First-principles data

Task: estimate the r2SCAN result for Zr2Rh3Cu4 (space group C2/m).
Answer: nearest-neighbour Cu–Cu distance 2.61 Å, nearest-neighbour Rh–Rh distance 2.64 Å, shortest Zr–Rh bond length 2.64 Å and shortest Rh–Cu bond length 2.66 Å